compound; space group; system; functional; remark; result
CeY2Fe9; R-3m; -; r2SCAN meta-GGA; -; "largest atomic moment 2.75 μB; magnetisation 1.12 T; size of the spin polarisation at Fermi level 57 %"
BaPd2P2; P4/mmm; (001) surface, ending in half a plane of Ba over P; r2SCAN meta-GGA; -; tensile surface stress averaged over directions 0.1 N/m
AgTaTe4; P-1; -; r²SCAN+rVV10; -; "electrons per atom (filled shells, Ag 4d) 9.8; band centre from the Fermi level (filled shells, Ag 4d) -4.50 eV; electrons per atom (filled shells, Ta 5d) 4.1; band centre from the Fermi level (filled shells, Ta 5d) -2.88 eV; electrons per atom (filled shells, Te 5s) 1.9; band centre from the Fermi level (filled shells, Te 5s) -11.51 eV"
Sr2CoPdO6; P-1; -; r²SCAN+U; -; "hole mass (at 7° from a) 4.4 m_e; hole mass (at 10° from the normal to the ac plane) 11 m_e; hole mass (normal to the ab plane) 26 m_e"
Ca2Zn2I; P63/mmc; -; r²SCAN+rVV10; -; resistivity times mean free path along worst axis 252 ×10⁻¹⁶ Ω m²
Zr5NbRu4; P4/mmm; -; r2SCAN meta-GGA; -; "field gradient Vzz (Nb) 5.19 ×10²¹ V/m²; field gradient's asymmetry (Nb) 0.00; quadrupole coupling size (Nb) 40.2 MHz; highest NQR line (Nb) 6.69 MHz"
Ho4Zr3O12; P-1; -; r2SCAN meta-GGA; -; bulk modulus 176 GPa
Gd6NiCl10; P-1; -; r²SCAN+rVV10; -; "nearest neighbours (Gd–Ni) 2.61 Å; nearest neighbours (Gd–Cl) 2.69 Å"
Mn3Co2PtNi2; Fmm2; -; r2SCAN meta-GGA; doubtful: it relaxed to a cell whose proportions differ from the given one's by over 8%; net moment 0.00 μB/atom
ordered Ta1.5Nb0.5O5; Cm; -; r2SCAN meta-GGA; -; volume 13.9 Å³/atom
NbVB4; Immm; -; r2SCAN meta-GGA; -; net moment 0.00 μB/atom
BaAgAl; C2/m; -; r2SCAN meta-GGA; -; "field gradient Vzz (Al) 1.87 ×10²¹ V/m²; field gradient's asymmetry (Al) 0.23; quadrupole coupling size (Al) 6.63 MHz; highest NQR line (Al) 1.97 MHz"
SrMgAsF; P4/nmm; -; r²SCAN shifted to the HSE06 gap; -; "refractive index at long wavelengths 2.44; electronic permittivity 5.95; refractive index at 589 nm 2.65; birefringence at long wavelengths 0.109; birefringence at 589 nm 0.166; onset of direct absorption at 1 per μm 2.93 eV"
HgSbP; R3m; -; DFT (PBEsol); -; "lattice constant a 3.748 Å; lattice constant c 18.24 Å; density 7.932 g/cm³; mean distance to the nearest neighbour 2.764 Å"
CdIn4As4Se; R3m; at 600 K; r²SCAN+rVV10; -; "frequency below which heat is carried in 100 nm grains (50%) 48 cm-1; frequency below which heat is carried in 100 nm grains (90%) 103 cm-1"
Fr2RbSb; P63/mmc; (0001) surface plane, slab thickness = 12.0 Å; r2SCAN meta-GGA; -; surface ionization energy 1.83 eV
Nd3Ni13B2; P6/mmm; -; r2SCAN meta-GGA; -; "absorption of a small sphere in water (400 to 700 nm) 16 μm²/μm³; absorption of a small sphere in water (700 to 1350 nm) 4.0 μm²/μm³"
Ta2Pt9Al; P4/mmm; -; r2SCAN meta-GGA; -; "absorption of a small sphere in water (400 to 700 nm) 6.9 μm²/μm³; absorption of a small sphere in water (700 to 1350 nm) 3.1 μm²/μm³"
Ba2LuBiAu2Te6; C2/m; -; DFT (PBEsol); -; volume 30.7 Å³/atom
SrPtCuZn; R3m; -; PET-OMat-S (machine-learned potential); -; "shear modulus (Hill average) 23.09 GPa; Young's modulus (Hill average) 60.29 GPa; elastic constant C11 122.3 GPa; elastic constant C12 60.08 GPa; elastic constant C13 15.24 GPa; elastic constant C33 72.90 GPa"
Cu2ZnSiTe2S2; Fmm2; temperature: 300; HSE06 hybrid DFT; -; lattice thermal conductivity along c at 300 K by the Boltzmann equation in HSE06 3.67 W/(m K)
Nb3Al2C; P4132; dilute Cu impurity; r2SCAN meta-GGA; it replaces Al; "heat of solution at saturation 0.25 eV; change of volume -2.1 Å³ per solute atom"
PtS; Fm-3m; -; rSCAN; doubtful: it includes the strain energy of another functional's geometry; energy relative to the P42/mmc structure 524.2 meV/atom
Sr4Ti3VO12; I4/mmm; -; r²SCAN+U; -; largest spin moment within a sphere 0.77 μB